Calculated properties

Crystal, Symmetry, Case, experiment, Functional, Result
Sb₄Se₃Te₃, No. 6, -, Sb2Se1.5Te1.5 (alloy): optical gap = 0.09 eV (optical properties), hybrid DFT (HSE06), calculated band gap 0.4 eV
AlBN₂, No. 160, "ε_[0001] = +1%, uniaxial", -, DFT (PBEsol), lattice constant a 2.842 Å; lattice constant c 14.15 Å; density 3.310 g/cm³; mean distance to the nearest neighbour 1.647 Å; shortest distance from Al to its first shell of neighbours 1.808 Å; longest distance from Al to its first shell of neighbours 1.897 Å
Ge₃P₃Rh, No. 8, -, -, DFT (r2SCAN), net magnetic moment 0.0 μB/atom
C₈Si₇Sn, No. 160, "ε_[112̄0] = -1%, uniaxial", -, GFN1-xTB (tight binding), calculated band gap 1.8 eV
CaHfN₂, No. 166, -, -, DFT (r2SCAN), bulk modulus 181 GPa
B₂Cr₂Ni, No. 71, NM calculation, -, DFT (r2SCAN), density 7.06 g/cm³; cohesive energy 5.09 eV/atom; states at Fermi level 0.52 per eV per atom
B₃Li, No. 191, -, -, DFT (r2SCAN), net magnetic moment 0.0 μB/atom
LiNa₉O₆Rb₂, No. 115, -, -, DFT (r2SCAN), net magnetic moment 0.0 μB/atom
Ba₂GaTl₃, No. 10, -, -, DFT (r2SCAN), volume 32 Å³/atom
C₄HgMgN₄S₄, No. 82, -, -, DFT (r2SCAN), formation energy -0.1 eV/atom
C15 Mn₂Zr, No. 227, -, -, DFT (PBE), shear modulus 41.8 GPa; Young's modulus 116 GPa
Sn6Pb2SSe5Te2, Pm, -, -, DFT (r2SCAN), hole mass (harmonic mean over directions) 0.711 m_e
IPZr, No. 59, -, -, r2SCAN+D4, net magnetic moment 0.0 μB/atom
MgCu2-type BaRh₂, -, -, -, DFT (PBEsol), volume 19 Å³/atom
half-Heusler FeSbV, -, -, -, TPSS, volume 16 Å³/atom
CaPTl, No. 194, -, -, r2SCAN+rVV10, density 6.35 g/cm³; energy above competing phases 209 meV/atom; cohesive energy 3.35 eV/atom; states at Fermi level 0.04 per eV per atom